Computed values

CaPt(BO₃)₂ (R3̄, rhombohedral)
functional: r²SCAN
rms displacement along one axis at 0 K (Ca): 0.047 Å
rms displacement along one axis at 0 K (Pt): 0.025 Å
rms displacement along one axis at 0 K (B): 0.051 Å
rms displacement along one axis at 0 K (O): 0.054 Å

CaCu₃Co₄O₁₂ (Im3̄, cubic)
functional: r²SCAN
volume: 8.8 Å³ per atom

Ta4MoW5 (P4/mmm)
functional: WC
formation energy: -0.11 eV per atom

YNpH₄ (P4/mmm, tetragonal)
functional: DFT-LDA
Poisson's ratio (Hill average): 0.300
longitudinal speed of sound in a polycrystal: 4.254 km/s
transverse speed of sound in a polycrystal: 2.275 km/s
elastic Debye temperature: 338.2 K

Si₃C (Pmn2₁, orthorhombic), (100) in-plane biaxial strain of -0.5%
functional: r²SCAN
volume: 14.6 Å³ per atom

MgFeAlO4 (Imma)
functional: r2SCAN+U
field gradient Vzz (Al): -1.07 ×10²¹ V/m²
field gradient's asymmetry (Al): 0.52
quadrupole coupling size (Al): 3.79 MHz
highest NQR line (Al): 1.08 MHz

Sr₃GeP₄ (Pnma, orthorhombic)
functional: r2SCAN+rVV10 shifted to the HSE06 gap
refractive index at long wavelengths: 3.31
electronic permittivity: 10.9
refractive index at 589 nm: 3.56
birefringence at long wavelengths: 0.598
birefringence at 589 nm: 1.177
onset of direct absorption at 1 per μm: 1.35 eV

BaSn₂O₃ (C2/c, monoclinic), n-type carriers
functional: r2SCAN with spin–orbit coupling
highest power factor over relaxation time (300 K): 15 ×10¹⁰ W/(m K² s)
highest power factor over relaxation time (600 K): 28 ×10¹⁰ W/(m K² s)
highest power factor over relaxation time (900 K): 39 ×10¹⁰ W/(m K² s)

Cu₅Au₂Ge (I4/mmm, tetragonal)
functional: r²SCAN
colour CIELAB (L*): 83
colour CIELAB (a*): 3
colour CIELAB (b*): 8
colour CIELAB (C*): 9

Na₂NpF₈ (I4/mmm, tetragonal)
functional: r2SCAN+U
other spins edge below the valence band top: 0.68 eV
other spins edge above the conduction band bottom: 0.84 eV

AlTaO₄ (aluminum orthotantalate) (I4₁/a, tetragonal)
functional: r2SCAN shifted to the HSE06 gap
refractive index at 589 nm (across c): 2.14
refractive index at 589 nm (along c): 2.10

LiAu(IO₃)₄ (P1̄, triclinic)
functional: r2SCAN+rVV10 shifted to the HSE06 gap
refractive index at 589 nm (at 22° from a): 2.06
refractive index at 589 nm (along c): 2.22
refractive index at 589 nm (at 27° from b): 2.32